crystal; space group; functional; computed energy gap for one spin direction [eV]
Br9Cs3KMn2; P-3m1, no. 164; HSE06; 4.58